First-principles data

* ZrCo2P2 [#164], uniaxial ε_[11-20] = +3%, ε_⊥ = 0: r2SCAN mean distance to the nearest neighbour 2.285 Å, shortest distance from Co to its first shell of neighbours 2.186 Å, longest distance from Co to its first shell of neighbours 2.206 Å
* Hf2Al [I4/mcm], on the lattice of Hf2Si: r2SCAN mean distance to the nearest neighbour 2.733 Å, mean distance from the Al site to its 10 nearest neighbours 2.763 Å
* HgZn3S3Te [#160], cell parameters taken from PbZn3S3Te: r2SCAN mean distance to the nearest neighbour 2.491 Å, mean distance from the Hg site to its 4 nearest neighbours 2.800 Å
* Rh3Ag [#65], cell parameters taken from Pd3Ag: r2SCAN mean distance to the nearest neighbour 2.765 Å, mean distance from the Rh site to its 12 nearest neighbours 2.795 Å